| Crystal | Space group | Method | Remark | Result |
|---|---|---|---|---|
| BaPbHf2O6 | Imm2, #44 | LDA | - | unit cell volume (Z = 2) 274.1 Å³ |
| Ru2Rh3Pt4 | C2/m | r2SCAN | - | volume of the unit cell (Z = 2) 258.5 Å³; volume per atom 14.36 Å³ |
| CdHfS3 | R-3, #148 | r2SCAN | - | unit-cell volume (hexagonal axes) 660.9 Å³; number of formula units Z 6; volume per atom 22.03 Å³ |
| Co2NiPd3 | P3m1, #156 | MACE-MPA-0 (machine-learned potential) | - | volume of the conventional unit cell (Z = 1) 80.67 Å³; volume per atom 13.45 Å³ |
| Mn3Co3GaSi | P4mm, #99 | SevenNet-l3i5 (machine-learned potential) | doubtful: it relaxed to a cell whose proportions differ from the given one's by over 8% | volume of the unit cell (8 atoms) 90.84 Å³ |
| Sb2SSeTe | P2_1/m, #11 | SevenNet-0 (machine-learned potential) | - | conventional cell volume 313.5 Å³; number of atoms in the cell 10 |
| Fe3Ni2B4 | Immm | r2SCAN | - | unit cell volume 157.1 Å³; number of atoms in the cell 18; volume per atom 8.730 Å³ |
| UNiGa5 | P4/mmm, #123 | r2SCAN | not the ground state; doubtful | volume of the unit cell (Z = 1) 121.5 Å³ |
| CmPd3 | Pm-3m, #221 | PBEsol | - | cell volume V (4 atoms) 68.37 Å³ |
| Ba3In2Sn2 | C2/m, #12 | r2SCAN | - | unit cell volume (14 atoms) 539.0 Å³ |
| SrCoRuO5 | P2_1/c, #14 | r2SCAN+U | - | unit cell volume 398.7 Å³; number of formula units Z 4; volume per atom 12.46 Å³ |
| Zr2Ga | I4/mcm, #140 | PET-MAD-S 1.6 (machine-learned potential) | - | unit-cell volume (12 atoms) 246.9 Å³ |
| HfZrSn2S8 | Cm, #8 | r2SCAN+D3(BJ) | - | cell volume V 550.1 Å³; number of formula units Z 2 |
| RbAu(SO4)2 | C2/m, #12 | r2SCAN | - | unit cell volume (Z = 2) 348.5 Å³ |
| YTiB4 | P6/mmm | r2SCAN | - | cell volume V (Z = 1) 60.96 Å³ |
| Cu5Zn4Ga | P4/mmm, #123 | PET-OMAD-S (machine-learned potential) | - | unit cell volume 124.5 Å³; number of formula units Z 1; volume per atom 12.45 Å³ |
| ordered SrPb2Te1.5Se1.5 | C2/m, #12 | PBEsol | - | cell volume V (24 atoms) 759.3 Å³ |
| CdHgSSe | P3m1 | r2SCAN | - | unit cell volume 110.2 Å³; number of formula units Z 1; volume per atom 27.54 Å³ |
| Ba2AgO3 | Cmcm, #63 | r2SCAN | - | cell volume V 875.0 Å³; number of atoms in the cell 48 |
| SrHfSb2 | R3m, #160 | r2SCAN+rVV10 | - | volume of the conventional unit cell (hexagonal axes, 12 atoms) 359.6 Å³ |
| Sc2BeBC2 | Imm2, #44 | r2SCAN | - | unit cell volume 114.1 Å³; number of formula units Z 2 |
| hafnium(III) nitride | P6_3/mmc, #194 | SevenNet-l3i5 (machine-learned potential) | - | unit cell volume 46.77 Å³; number of atoms in the cell 4; volume per atom 11.69 Å³ |
| InGaN2 | Cm | HSE06 | - | conventional cell volume 213.1 Å³; number of atoms in the cell 16 |
| Sc2InGaO6 | P-3m1 | PBE | - | unit cell volume 126.2 Å³; number of formula units Z 1 |
| Mg3NiO4 | Pm-3m, #221 | PBEsol | - | unit-cell volume (Z = 1) 72.96 Å³ |
| Zr4GaN2S | P-6m2, #187 | LDA | - | cell volume 119.4 Å³; number of atoms in the cell 8; volume per atom 14.92 Å³ |
| copper indium ditelluride | I-42d, #122 | HSE06 | - | unit cell volume 489.4 Å³; number of formula units Z 4 |
| La3RuAl3Si2 | P-62m | r2SCAN | - | unit-cell volume (9 atoms) 198.8 Å³ |
| CuAu2TaTe4 | P-42c, #112 | r2SCAN | - | unit-cell volume (Z = 2) 469.8 Å³ |
| TiNbSi2 | P4/mmm, #123 | PBE | - | unit cell volume 67.12 Å³; number of formula units Z 1; volume per atom 16.78 Å³ |
| K2RbBiCl6 | Fm-3m, #225 | LAK | - | unit cell volume (Z = 4) 1518 Å³; volume per atom 37.95 Å³ |
| WMoSSe3 | P3m1, #156 | PBE+D3(BJ) | - | unit-cell volume 114.7 Å³; number of formula units Z 1 |